| Compound | Space group | Theory | Result | expt. |
|---|---|---|---|---|
| intermetallic Hf6CoSn2 | No. 189 | DFT (r2SCAN) | incompressibility 129 GPa | - |
| Ca2(SO4)2·H2O | No. 5 | r2SCAN shifted to the HSE06 gap | long-wavelength refractive index 1.60; electronic contribution to the dielectric constant 2.55; refractive index n (λ = 589 nm) 1.61; long-wavelength Δn 0.021; birefringence at a wavelength of 589 nm 0.022; Abbe number 81 | refractive index = 1.57 (bassanite, at 589 nm, greatest principal value) |
| intermetallic Pd3Pt3Sn2 | No. 47 | DFT (r2SCAN) | plasma energy 2.10 eV; Fermi velocity vF (rms) 3.45 ×10⁵ m/s; resistivity–mean free path product (ρλ) 42.0 ×10⁻¹⁶ Ω m²; minimum plasma energy ħω_p 1.86 eV; maximum Drude plasma frequency 2.29 eV; resistivity–mean free path product along the best axis 33.2 ×10⁻¹⁶ Ω m² | - |
| Na4PbO4 | P-1 | DFT (r2SCAN) | mean net atomic charge of Na from Bader analysis 0.86 e; mean net atomic charge of Pb from Bader analysis 1.79 e; mean net atomic charge of O from Bader analysis -1.31 e | - |